Simulation summary

Calculations on double perovskite Sr2CaWO6 in P2_1/c with r2SCAN+rVV10 yield a cell volume V (20 atoms) of 274.4 Å³ and a volume per atom of 13.72 Å³. Calculations on Ta8Ag in I4/mmm with HSE03 yield a conventional cell volume of 324.6 Å³ and a number of atoms in the cell of 18. With hybrid DFT (HSE06), we obtain for W8Hg in I4/mmm a volume of the unit cell (18 atoms) of 293.2 Å³. Calculations on Ni2ZrO4 in C2/c with PBE+U yield a conventional cell volume of 664.2 Å³, a number of atoms in the cell of 56 and a volume per atom of 11.86 Å³. Calculations on CdSnO2 in P4mm with PBE+D3(BJ) (remark: doubtful) yield a cell volume V of 68.11 Å³ and a number of atoms in the cell of 4. Calculations on Li2MnCoAs2 in P-4m2 with PET-OMat-S (machine-learned potential) yield a unit cell volume of 88.65 Å³ and a number of atoms in the cell of 6. With PET-OMat-S (machine-learned potential), we obtain for rhombohedral NiF3 in R-3c a volume of the conventional unit cell (hexagonal axes, 24 atoms) of 280.3 Å³. With DFT (PBEsol), we obtain for PtPb4 in P4/nbm a volume of the unit cell of 265.3 Å³ and a number of formula units Z of 2.